DFT results

r2SCAN+rVV10 run on NaSr2SbBr8 in P2/m finished: energy above hull (E_hull) = 61 meV per atom, cohesive energy = 3.31 eV/atom, ρ = 3.86 g/cm^3, formation energy per atom including spin-orbit coupling = -1.666 eV/atom
r2SCAN+U+rVV10 run on CsCuMnCl5 in C2/c finished: energy above hull (E_hull) = 92 meV per atom, ρ = 3.33 g/cm^3
DFT-r2SCAN run on LaFeN2 in P3121 finished: energy above hull (E_hull) = 0.0 meV per atom, cohesive energy = 5.56 eV/atom, ρ = 6.26 g/cm^3
r2SCAN+rVV10 run on Rb3GdO3 in C2/m finished: energy above hull (E_hull) = 80 meV per atom, cohesive energy = 4.26 eV/atom, ρ = 4.66 g/cm^3